r2SCAN, harmonic predicts that LiGeBO4 (I-4, tetragonal) has a ratio of upper to lower edge energy of the lowest-energy phonon gap with the r2SCAN meta-GGA (taken as 1 if gapless) of 1.21, a r2SCAN ZPE of 98.5 meV per atom and a vibrational entropy S_vib at 298 K (r2SCAN) of 88.2 J/(mol K).

r2SCAN, harmonic gives Mn2ZnN (Cmcm, orthorhombic) a ratio of upper to lower edge energy of the lowest-energy phonon gap with the r2SCAN meta-GGA (taken as 1 if gapless) of 1.11, a r2SCAN ZPE of 49.5 meV per atom, a vibrational entropy S_vib at 298 K (r2SCAN) of 99.2 J/(mol K) and a harmonic ρc_v(298 K) from r2SCAN of 2.999 MJ/(m³·K).